We ran r²SCAN+U on Sr₃Bi₂Fe₂O₉ (space group I4/mmm) and found that its total magnetic moment is 0.00 μB per formula unit.
When NdCuGa₃ (space group I4mm) is calculated with rMS-RPBEl (remark: other calculations of this phase find no net moment), the total magnetic moment is 3.31 μB per formula unit.
When BaPdF₄ (space group I4/mcm) is calculated with DFT (PBE), the total magnetic moment is 0.00 μB per formula unit.
When Zn₁₂TiGe₅O₂₄ (space group P1) is calculated with r²SCANh, the total magnetic moment is 0.00 μB per formula unit.
We ran DFT (r2SCAN) on CoCu3 (space group Pm-3m) (remark: another spin order may be lower) and found that its total magnetic moment is 1.72 μB per formula unit.
We ran DFT (PBEsol) on LaMnH₉ (space group P-6m2) and found that its total magnetic moment is 0.83 μB per formula unit.
When Ni₂CoGa (space group F-43m) is calculated with DFT (r2SCAN) (remark: another spin order may be lower), the total magnetic moment is 2.52 μB per formula unit.
When Mn₂CoSn (space group F-43m) is calculated with hybrid DFT (HSE06) (remark: other calculations of this phase find no net moment), the total magnetic moment is 9.0 μB per formula unit.
We ran HSEsol on KHgSb (space group P6₃/mmc) and found that its total magnetic moment is 0.00 μB per formula unit.
We ran DFT (PBE) on Ti₃W₂Ga₃H (space group P6₃/mcm) and found that its total magnetic moment is 0.00 μB per formula unit.
When VReS₃Se (space group P3m1) is calculated with rev-vdW-DF2 (remark: another spin order may be lower), the total magnetic moment is 0.77 μB per formula unit.
When BeGe₃O₇ (space group Cmcm) is calculated with DFT (r2SCAN), the total magnetic moment is 0.00 μB per formula unit.
We ran r²SCAN+rVV10 on NaRuIF₅ (space group P-1) and found that its total magnetic moment is 0.00 μB per formula unit.
When Ru₂TlGe₂ (space group I4/mmm) is calculated with DFT (r2SCAN), the total magnetic moment is 0.00 μB per formula unit.
We ran r²SCAN+U+rVV10 on Mg₈Mn₃O₁₁ (space group R-3m) and found that its total magnetic moment is 0.00 μB per formula unit.
We ran r²SCAN+rVV10 on Co2Ag3 (space group R-3m) (remark: another spin order may be lower) and found that its total magnetic moment is 3.81 μB per formula unit.